Ba4Ti3O10 (space group No. 42) | r2SCAN | maximum longitudinal piezoelectric modulus e: 4.79 C/m² | maximum longitudinal piezoelectric coefficient d_33*: 68.6 pC/N | maximum shear piezoelectric response d_shear: 151 pC/N | hydrostatic piezoelectric strain coefficient (magnitude): 25.7 pC/N | maximum longitudinal g coefficient: 102 mV m/N | highest thickness coupling coefficient k_t²: 35.5 %
gamma-eucryptite (LiAlSiO4) (space group Pc) | r2SCAN | maximum longitudinal piezoelectric modulus e: 0.21 C/m² | maximum longitudinal piezoelectric coefficient d_33*: 2.1 pC/N | maximum shear piezoelectric response d_shear: 4.0 pC/N | hydrostatic piezoelectric strain coefficient (magnitude): 0.8 pC/N | maximum longitudinal g coefficient: 45.1 mV m/N | highest thickness coupling coefficient k_t²: 0.7 %
La2Hf2O7 (space group No. 4) | r2SCAN | maximum longitudinal piezoelectric modulus e: 1.99 C/m² | hydrostatic piezoelectric strain coefficient (magnitude): 6.5 pC/N | maximum longitudinal g coefficient: 83.3 mV m/N
Cs2S3 (space group No. 36) | r²SCAN+rVV10 and r²SCAN | maximum longitudinal piezoelectric modulus e: 0.09 C/m² | maximum longitudinal piezoelectric coefficient d_33*: 7.9 pC/N | maximum shear piezoelectric response d_shear: 15.9 pC/N | hydrostatic piezoelectric strain coefficient (magnitude): 0.8 pC/N | maximum longitudinal g coefficient: 142 mV m/N | highest thickness coupling coefficient k_t²: 0.7 %
InAl2P3 (space group Cc) | r2SCAN | maximum longitudinal piezoelectric modulus e: 0.03 C/m² | maximum longitudinal piezoelectric coefficient d_33*: 0.3 pC/N | maximum shear piezoelectric response d_shear: 0.6 pC/N | hydrostatic piezoelectric strain coefficient (magnitude): 0.0 pC/N | maximum longitudinal g coefficient: 3.2 mV m/N | highest thickness coupling coefficient k_t²: 0.0 %